Simulation summary

- tetragonal AsIZn2 (I-42d): HSE06 formation enthalpy -0.44 eV per atom
- C8H16N2O12Se2V2 (P-1): r2SCAN+rVV10 B_0 26 GPa
- 6H-Ba3HoO9Ru2: r2SCAN and HSE06 low-frequency dielectric constant 23.9
- monoclinic AgAsBaS3 (C2/m): r2SCAN+rVV10 mass density 4.63 g/cm^3
- tetragonal Mg5Zr3 (I4/mmm): PET-OMAD-S (machine-learned potential) lowest q = 0 optical phonon frequency ν_opt (minus sign if imaginary) 103.7 1/cm
- tetragonal Ge2MgO7Sr2 (P-421m): r2SCAN square root of the c-axis mean-square displacement (MSD) of O at 298 K 0.092 Å, root mean square atomic displacement (O, ⊥ c, 298 K) 0.115 Å
- La2Cu2O2TeS (P4mm), F on Te's site: r2SCAN with HSE06 band edges zero-phonon line for electron capture in charge state +1 1.46 eV, relaxation energy E_rel (electron capture, initial charge +1) 1.00 eV, average phonon energy for electron capture in charge state +1 10 meV, lower bound to the Huang-Rhys S factor for electron capture at a centre in charge state +1 100.7, classical ΔE_b for nonradiative electron capture at charge +1 0.05 eV
- Hf3B4 (Immm): r2SCAN rms vibrational amplitude of Hf in the a direction at 298 K 0.045 Å, Hf rms displacement from equilibrium along b, ⟨u_b²⟩^(1/2), at 298 K 0.047 Å, square root of the c-axis mean-square displacement (MSD) of Hf at 298 K 0.045 Å, rms vibrational amplitude of B in the a direction at 298 K 0.059 Å, B rms displacement from equilibrium along b, ⟨u_b²⟩^(1/2), at 298 K 0.062 Å, square root of the c-axis mean-square displacement (MSD) of B at 298 K 0.064 Å
- cubic Cl2Hg3Se2 (I213), F-on-Se substitution (FSe), defect formation energy minimized over growth conditions: r2SCAN+rVV10 with HSE06 band edges formation energy E_f of the defect with charge +1 for a Fermi level at the top of the valence band -0.78 eV, formation energy E_f of the defect with charge -1 for a Fermi level at the top of the valence band 3.23 eV
- monoclinic HgMgSe2 (P21/m): r2SCAN+rVV10 (remark: without LO-TO splitting) highest optical phonon frequency at Γ 323 1/cm
- monoclinic Mg3Sr4Zn2 (C2/m): r2SCAN N(E_F) 0.71 per eV per atom
- A15 trivanadium silicide, Pd-on-Si substitution (Pd_Si), 1 in every 8 substituted: r2SCAN length of lattice vector a 4.694 Å, average nearest-neighbor distance at the 12-coordinate dopant site 2.681 Å, volume change per atom 0.728 %
- HgZn2SbI3 (Pmm2), carriers: both: HSE06 HSE06 conduction-band effective mass in the light-mass direction 0.16 m₀, largest principal electron effective mass (HSE06) 0.30 m₀, density of states effective mass for electrons m_de with the HSE06 hybrid functional 0.22 m₀, assured conduction-band density of states effective mass at the HSE06 level 0.22 m₀, N_v*K* (electrons, HSE06) 1, assured HSE06 conduction-band complexity factor 1
- Nd2Cu(SO4)2(TeO3)2 (P-1): r2SCAN+U (remark: 4f moments left out) magnetic moment per atom 0.00 Bohr magnetons per atom
- cubic Ge2In6O9Pt (Fm-3m), In-on-Pt antisite (InPt): r2SCAN with HSE06 band edges zero-phonon line energy E_ZPL for capture of a hole by the defect with charge -1 1.99 eV, Franck–Condon relaxation energy on hole trapping by the -1 charge state 0.35 eV, ⟨ħω⟩ (h⁺ capture, initial q = -1) 52 meV, lower bound on the Huang–Rhys factor S for hole capture in charge state -1 6.6, classical hole capture barrier from the configuration coordinate diagram (initial charge -1) 1.95 eV, emission peak energy for radiative hole capture in charge state -1 1.65 eV
- rhombohedral AsIn7P2Sb4 (R3m): HSE06 calculated bandgap 0.00 eV
- cubic indium arsenide (111)A grown on cubic barium fluoride (111), lattice match 2: r2SCAN+rVV10 interfacial work of separation 0.656 J m-2, shortest interatomic distance across the interface 2.32 Å, interface dipole barrier 1.18 eV
- tetragonal Ba3Fe2Ge2N6Ti2Zr (P4/nmm): PBEsol modulus of rigidity 54 GPa, modulus of elasticity in tension 142 GPa
- orthorhombic Th3Tl5 (Cmcm): r2SCAN imaginary part of the interband dielectric function at 3 eV 13, imaginary part of the interband dielectric function at 5 eV 10
- tetragonal CoPdSi2 (P4mm): MACE-MPA-0 (machine-learned potential) (remark: without LO-TO splitting) highest optical phonon frequency at Γ 330 1/cm
- hexagonal AuMn3V2 (P63/mmc), in the unit cell of Nb2Mn3Au: PBEsol N(E) within ~0.4 eV of E_F 1.325 states/eV per atom, isotropic shear modulus μ (Hill approximation) 67.15 GPa, polycrystalline Young's modulus (Hill) 176.1 GPa, c11 244.8 GPa, c12 92.90 GPa, c13 116.3 GPa
- tetragonal Hf4Zr (I4/m), in the unit cell of Sc4Zr: r2SCAN+D3(BJ)+SOC N(E) within ~0.2 eV of E_F 1.388 states/eV per atom
- monoclinic Pb4SeSnTe4 (C2/m), uniaxial strain ∥ [001]: +1%: PBEsol ΔE vs. the undeformed cell 0.416 meV per atom, uniaxial stress σ (positive in tension) 0.421 GPa
- Mn2FeBr6 (Pnnm): r2SCAN+rVV10 mass density 4.75 g/cm^3, energy relative to the most stable decomposition products 37 meV per atom, cohesive energy of the solid 3.31 eV per atom
- orthorhombic AgCu2Ir (Pmmm): HSE06 calculated bandgap 0.00 eV
- orthorhombic Cr5IrRh6 (Immm): r2SCAN absolute value of the spin moment μ_S at the Rh site (SOC included) 0.10 μ_B, absolute value of the spin moment μ_S at the Ir site (SOC included) 0.57 μ_B
- Hf3TiC4 (R-3m): r2SCAN, from the optical spectrum free-carrier plasma frequency ω_p 3.70 eV
- monoclinic hafnium dioxide, C–In defect pair (CO–InHf): HSE06 E_bind ((C_O–In_Hf) (q = +3) from C_O (q = +4) + In_Hf (q = -1), isolated defects minus complex) 1.43 eV, E_bind ((C_O–In_Hf) (q = 0) from C_O (q = +1) + In_Hf (q = -1), isolated defects minus complex) 0.72 eV, E_bind ((C_O–In_Hf) (q = -3) from C_O (q = -2) + In_Hf (q = -1), isolated defects minus complex) -0.19 eV
- hexagonal B6MoNb2 (P6/mmm): r2SCAN Drude plasma frequency 5.78 eV, RMS Fermi velocity 5.88 ×10⁵ m/s, bulk resistivity × electron mean free path 9.30 ×10⁻¹⁶ Ω m², minimum plasma frequency 5.69 eV, maximum Drude plasma frequency 5.96 eV, resistivity–mean free path product along the best axis 8.96 ×10⁻¹⁶ Ω m²
- trigonal AuBNi (P-3m1): r2SCAN formation enthalpy 0.21 eV per atom
- cubic Br6Fr2GdNa (Fm-3m): r2SCAN + SOC spin-only magnetisation 0.23 T
- amorphous Hf79Ti12Zr9 oxide: r2SCAN with HSE06's shift (remark: a learned potential made the glass) calculated Tauc-plot optical bandgap 4.363 eV, RI at 633 nm 2.162